rhombohedral CrGeTe3(0001) on a rhombohedral KDyS2(0001) substrate was studied in r2SCAN+rVV10 with HSE06 band edges (remark: 4f levels left out), where its conduction band offset of CrGeTe3 with respect to KDyS2 equals -2.70 eV.

Within r2SCAN with HSE06 band edges, a missing oxygen atom (v_{O}) in ordered Sr0.5Ca0.5CO3 (Pmc2_1, #26) (site multiplicity 2, Wyckoff letter b, coordinates 0.5, 0.15, 0.88) is found to have a zero-phonon line energy E_ZPL for capture of an electron by the defect with charge +1 of 4.10 eV, a structural relaxation energy after a defect of charge +1 captures an electron of 1.80 eV, an average phonon energy for electron capture in charge state +1 of 101 meV, a lower bound to the Huang-Rhys S factor for electron capture at a centre in charge state +1 of 17.8, a classical barrier for nonradiative electron capture in the +1 charge state of 0.74 eV and a peak photon energy emitted if electron capture by the +1 charge state is radiative of 2.31 eV.

CuAl4 (C2/m) was studied in OFR2, where its DOS within ~0.4 eV of E_F equals 0.354 states/eV per atom.

cubic Ba3SnO(100)/tetragonal InBi(001) was studied in r2SCAN+rVV10, where its separation work equals 1.12 J/m2, its shortest distance across the interface equals 3.45 Å and its work function difference (Ba3SnO minus InBi) equals -1.83 eV.

Within r2SCAN, Sc2Ti2Sn2N (I4/mmm, #139) is found to have a Drude plasma frequency of 2.29 eV, a Fermi velocity v_F (rms) of 2.33 ×10⁵ m/s, a product of resistivity and mean free path of 24.3 ×10⁻¹⁶ Ω m², a minimum unscreened plasma frequency of 2.27 eV, a maximum plasma frequency of 2.32 eV and a product of resistivity and electron mean free path along the most favourable axis of 24.1 ×10⁻¹⁶ Ω m².

Within HSE06, Mo3Se4Te2 (P-3m1, #164) (remark: doubtful: it includes the strain energy of another functional's geometry) is found to have a ΔE_f of -0.32 eV per atom.

copper cadmium germanium selenide (Cu2CdGeSe4) (Pmn2_1, #31) was studied in r2SCAN, where its V_zz(Cu) equals -1.52 ×10²¹ V/m², its asymmetry parameter of the electric field gradient at Cu equals 0.85, its magnitude of e²qQ/h at the Cu site equals 8.11 MHz, its highest pure quadrupole resonance frequency of copper equals 4.51 MHz, its V_zz(Cd) equals 1.69 ×10²¹ V/m² and its asymmetry parameter of the electric field gradient at Cd equals 0.30.

Ru2ZnP (Cmcm) was studied in r2SCAN, where its cell volume per atom equals 13.5 A^3/atom.

the interface between Zn(0001) and orthorhombic perovskite-structured CaZrO3(001) was studied in r2SCAN+rVV10 with HSE06 band edges, where its electron barrier height equals 1.72 eV.

Within r2SCAN, PdCu4Au3 (Pmma, #51) is found to have a Pd 4d partial density of states at the Fermi level per eV per Pd atom of 0.23, a Cu 3d partial density of states at the Fermi level per eV per Cu atom of 0.11 and an Au 5d partial density of states at the Fermi level per eV per Au atom of 0.067.

Within r2SCAN, URh5Zn2 (I4/mmm) is found to have a local magnetic moment on U of -0.27 Bohr magnetons.

Sc4C2PS (P-6m2, #187) was studied in r2SCAN, where its average QTAIM atomic volume of Sc equals 9.8 Å^3, its average QTAIM atomic volume of C equals 17.9 Å^3, its average QTAIM atomic volume of P equals 25.5 Å^3 and its average QTAIM atomic volume of S equals 23.2 Å^3.

macedonite (lead titanate) was studied in r2SCANh, where its calculated electronic band gap equals 2.91 eV.

The (13-2) face of ordered AgTe1.5S0.5 (Cc, #9) (terminated by Ag4Te5 over TeS2) was studied in r2SCAN+rVV10, where its work function φ equals 4.85 eV.

Within PET-OMAD-S (machine-learned potential), Cu3Au-type PtCu3 (uniaxial [110] strain of +3%, laterally clamped) is found to have a frequency of the lowest Γ-point optical mode (negative values denote imaginary frequencies) of 120.7 cm^-1.

Within PET-OMAD-S (machine-learned potential), Sc6Sn2N (Fm-3m) is found to have a longitudinal sound speed in the polycrystalline material of 5.353 km s⁻¹, a polycrystalline transverse sound velocity of 3.027 km s⁻¹ and a Debye temperature from elastic constants of 373.3 K.